DFT results

Q: What does r2SCAN give for the neutral point defect Vac_S in IrS₂ (iridium sulfide) (space group No. 62) (4c site (0.49, 0.25, 0.72), under S-rich conditions)?
A: The defect formation energy (no ionic relaxation) is 2.54 eV and the net magnetic moment change Δμ is 0.0 μ_B.

Q: What does r2SCAN give for a neutral O vacancy in MgSb2O4 (space group P42/mbc) (site 8g at 0.18 0.68 0.25, O-rich)?
A: The defect formation energy (no ionic relaxation) is 4.33 eV and the net magnetic moment change Δμ is 0.0 μ_B.

Task: estimate the r2SCAN result for a neutral C vacancy in Ti3AlC4 (space group Pm-3m) (site 3d at 0.5 0 0, C-rich).
Answer: defect formation energy (no ionic relaxation) -0.44 eV and net magnetic moment change Δμ 0.0 μ_B

Q: What does r2SCAN give for the neutral point defect Vac_Zn in ZnTa₂O₆ (zinc tantalum oxide) (space group No. 136) (Zn-rich limit)?
A: The defect formation energy (no ionic relaxation) is 7.37 eV and the net magnetic moment change Δμ is 0.0 μ_B.

Task: estimate the r2SCAN result for the neutral point defect Vac_Ba in BaPdGe (barium palladium germanide) (space group No. 198) (Ba-rich limit).
Answer: defect formation energy (no ionic relaxation) 3.50 eV and net magnetic moment change Δμ 0.0 μ_B

Task: estimate the r2SCAN result for a neutral O vacancy in Y2Ru2O7 (space group Fd-3m) (site 48f at 0.41 0.12 0.12, O-rich).
Answer: defect formation energy (no ionic relaxation) 4.66 eV and net magnetic moment change Δμ 0.0 μ_B

Task: estimate the r2SCAN result for a neutral Hf vacancy in Hf6CoGa2 (space group P-62m) (site 3g at 0.75 0 0.5, Hf-rich).
Answer: defect formation energy (no ionic relaxation) 3.52 eV

Task: estimate the r2SCAN result for the neutral point defect Vac_Sc in Zn₂Sc₂O₅ (zinc scandium oxide) (space group No. 160) (3a position, fractional coordinates 0, 0, 0.41, scandium-rich environment).
Answer: defect formation energy (no ionic relaxation) 13.23 eV and net magnetic moment change Δμ 3 μ_B

Task: estimate the r2SCAN result for the neutral point defect Vac_Ge in orthorhombic Sr₂Ge (Ge-rich limit).
Answer: defect formation energy (no ionic relaxation) 3.18 eV and net magnetic moment change Δμ 1.9 μ_B

Task: estimate the r2SCAN result for the neutral point defect Vac_Ru in LaRuSi (lanthanum ruthenium silicide) (space group No. 129) (Ru-rich limit).
Answer: defect formation energy (no ionic relaxation) 2.52 eV and net magnetic moment change Δμ 0.0 μ_B

Q: What does r2SCAN give for the neutral point defect Vac_Sr in SrCa₂Pd₂Pt₇ intermetallic (space group No. 166) (Sr-rich limit)?
A: The defect formation energy (no ionic relaxation) is 4.52 eV.

Task: estimate the r2SCAN+rVV10 result for a neutral Ba vacancy in BaP2 (space group P21/c) (site 2a at 0 0 0, Ba-rich).
Answer: defect formation energy (no ionic relaxation) 4.41 eV and net magnetic moment change Δμ 0.0 μ_B